First-principles data

O5V4 in I4/m, No. 87 | r²SCAN | theoretical density: 5.26 g/cm³ | signed distance to the hull of all other phases (positive above): 1 meV atom⁻¹ | cohesive energy (E_coh): 6.15 eV per atom
Fe4GaRu3 in R-3m, No. 166 | r²SCAN | magnetic moment per atom: 1.67 μ_B/atom
crystalline Ni/amorphous ZrO2, interfacial oxygen 7 nm⁻² | r²SCAN (remark: a learned potential made the glass; this method failed its lab check) | effective gate work function φm,eff: 5.759 eV
Ga3SbTe3 in R3m, No. 160 | r²SCAN+rVV10 | compression modulus: 41 GPa
ErF6Fe in Fm-3m, No. 225 | r²SCAN (remark: 4f moments left out; the magnetic order is undecided) | maximum on-site magnetic moment: 4.07 μ_B | magnetisation μ0M: 0.43 T | ferromagnetic stabilization energy relative to the lowest competing magnetic order: -3 meV per magnetic atom
Al2AuHf2Ni3 in P3m1, No. 156 | r²SCAN | interband ε2 at 3 eV: 17 | interband ε2 at 5 eV: 10
Te3TiZr in Cmc2_1, No. 36 | r²SCAN+rVV10 | unsigned on-site spin magnetic moment (Zr, w/ SOC): 0.27 μ_B | unsigned on-site spin magnetic moment (Ti, w/ SOC): 1.18 μ_B | total spin mag. moment incl. SO coupling: 1.95 μB per formula unit
NiTi8 in I4/mmm, No. 139, at 12 GPa | r²SCAN | average volume per atom: 14.9 Å^3/atom
AsSc3Te2 in C2/m, No. 12 | r²SCAN | compression modulus: 72 GPa
InSiSe3 in P-31m, holes | HSE06 + spin-orbit coupling | (PF/τ)_max (300 K): 18 ×10¹⁰ W/(m K² s) | (PF/τ)_max (600 K): 42 ×10¹⁰ W/(m K² s) | (PF/τ)_max (900 K): 59 ×10¹⁰ W/(m K² s)
Al3B5N5P3 in Cm, No. 8 | PET-MAD-S 1.6+D3(BJ) (machine-learned potential) | average volume per atom: 10.8 Å^3/atom
AlCo4GeIn2 in Pmmm, No. 47 | optB86b-vdW | magnetic moment per atom: 0.24 μ_B/atom
cubic Laves phase lanthanum dialuminide in Fd-3m, No. 227, Ga-for-Al substitution (Ga_Al), 1 in 16 | GGA-PBEsol | N(E) within ~0.4 eV of EF: 0.627 states/eV per atom
Ba3Bi2PtSr in Immm, No. 71 | r²SCAN+rVV10 | energy above the convex hull: 103 meV atom⁻¹ | cohesive energy (E_coh): 3.82 eV per atom | theoretical density: 6.29 g/cm³ | formation energy with SOC: -0.950 eV per atom
As2Be2Ca in P-3m1, No. 164, CB electrons | HSE06 + spin-orbit coupling | (PF/τ)_max (300 K): 32 ×10¹⁰ W/(m K² s) | (PF/τ)_max (600 K): 69 ×10¹⁰ W/(m K² s) | (PF/τ)_max (900 K): 100 ×10¹⁰ W/(m K² s)
Cl5Cs3I2Sr2 in I4/mmm, No. 139 | r²SCAN+rVV10 | average volume per atom: 39.7 Å^3/atom